| Formula | Space group | Case | Method | Result |
|---|---|---|---|---|
| AlTlSiO$_{4}$ | Pnma, orthorhombic | substitutional P impurity at the Si site, in the growth that favours it most | r2SCAN with HSE06 band edges | formation energy with Fermi level in mid gap -0.99 eV |
| YPd5Sn | P4/mmm | - | r²SCAN | width of hyperbolic range 0.00 eV; mean interband ε2 from 800 to 2500 nm 19 |